Within r²SCAN, copper dibromide (Pa3̄) (remark: doubtful; another spin order may be lower) is found to have a magnetic moment of 0.99 μB per formula unit.

Within r²SCAN, B2 cobalt monoaluminide is found to have a magnetic moment of 0.00 μB per formula unit.

Within PBEsol, Li2 Mn1 O8 Ta3 (R3m) (remark: another spin order may be lower) is found to have a magnetic moment of 4.29 μB per formula unit.

(B3P4H16)(BF4) (P1) was studied in r2SCAN+rVV10, where its magnetic moment equals 0.00 μB per formula unit.

LiMgPO4 (Pnma) was studied in r²SCAN, where its magnetic moment equals 0.00 μB per formula unit.

Within PBE+U, Ni1 O3 P1 (C2/m) (remark: not the ground state) is found to have a magnetic moment of 2.0 μB per formula unit.

F14 Mn1 Na2 Zr2 (C2/m) was studied in PBE+U (remark: another spin order may be lower), where its magnetic moment equals 3.00 μB per formula unit.

Li2 Ni1 O4 Sn1 (P2/m) was studied in HSE06, where its magnetic moment equals 0.00 μB per formula unit.

YBO2Se (Cmc21) was studied in PBE, where its magnetic moment equals 0.00 μB per formula unit.

Within r2SCAN+U, CuMnWCl6 (P3) (remark: the magnetic order is undecided) is found to have a magnetic moment of 2.00 μB per formula unit.

Br1 Cl1 Cs1 F1 (P4mm) was studied in r2SCAN+rVV10, where its magnetic moment equals 0.00 μB per formula unit.

Within r²SCAN, Ba1 Ca1 Eu4 (P4/mmm) (remark: another spin order may be lower) is found to have a magnetic moment of 32.11 μB per formula unit.

Li1 O2 Sm1 (Pnma) was studied in r2SCANh (remark: 4f moments left out), where its magnetic moment equals 0.00 μB per formula unit.

Within r2SCAN+rVV10, orthorhombic dicadmium stannate is found to have a magnetic moment of 0.00 μB per formula unit.

Cd1 Cl5 K1 Mn1 (C2/c) was studied in r2SCAN+U+rVV10, where its magnetic moment equals 0.00 μB per formula unit.

Li2 S9 Zr7 (P3̄1m) was studied in r²SCAN, where its magnetic moment equals 0.00 μB per formula unit.

Within HSE06, Al5 La4 O18 Os1 Sr2 (P3̄) is found to have a magnetic moment of 0.00 μB per formula unit.

Ba2 Np1 O6 Sr1 (P2₁/c) was studied in r²SCAN, where its magnetic moment equals 0.00 μB per formula unit.

Within PBE, Ti3VO8 (C2/m) (remark: another spin order may be lower) is found to have a magnetic moment of 1.00 μB per formula unit.

Zn(OH)2·3H2O (P1) was studied in r²SCAN, where its magnetic moment equals 0.00 μB per formula unit.

Within r²SCAN, ThIrSb (F-43m) is found to have a magnetic moment of 0.00 μB per formula unit.

Within r2SCAN+rVV10, zinc telluride (P6₄22) is found to have a magnetic moment of 0.00 μB per formula unit.

Al1 Mn1 Ni4 (Cmcm) was studied in PBE, where its magnetic moment equals 4.45 μB per formula unit.

titanium(II) bromide (P6₃/mmc) was studied in r2SCAN+D4, where its magnetic moment equals 0.00 μB per formula unit.

α-titanium(III) bromide was studied in r2SCAN+rVV10, where its magnetic moment equals 0.00 μB per formula unit.

sodium auride (R3̄m) was studied in r²SCAN, where its magnetic moment equals 0.00 μB per formula unit.

Within r²SCAN, LiCrCO4 (Pnma) (remark: another spin order may be lower) is found to have a magnetic moment of 3.00 μB per formula unit.

Cl3 Na7 S2 (P3m1) was studied in r2SCAN+rVV10, where its magnetic moment equals 0.00 μB per formula unit.

Ir1 Lu1 (Fm3̄m) was studied in r²SCAN, where its magnetic moment equals 0.00 μB per formula unit.

Within r²SCAN, Hf8Pd11 (P4mm) is found to have a magnetic moment of 0.00 μB per formula unit.

Within r²SCAN, YScCoRuGa2 (Pmc21) is found to have a magnetic moment of 0.00 μB per formula unit.

Cu3CdTi4O12 (Im-3) was studied in r2SCAN0 (remark: in its own antiferromagnetic order), where its magnetic moment equals 0.00 μB per formula unit.